Yb$_2$CrO$_6$ (C2/c)
functional: r2SCAN meta-GGA
unit cell volume: 424.8 Å³
number of atoms in the cell: 36
volume per atom: 11.80 Å³

Au$_2$AlBSe$_4$ (I$\bar{4}$)
functional: PET-MAD-S 1.6 (machine-learned potential)
unit cell volume (Z = 2): 342.1 Å³

CdSnZn$_2$Te$_4$ (I$\bar{4}$)
functional: PET-OMAD-S (machine-learned potential)
unit cell volume: 531.5 Å³
number of formula units Z: 2

Pb$_2$AsTaO$_6$ (Amm2)
functional: DFT (PBEsol)
unit cell volume (20 atoms): 291.4 Å³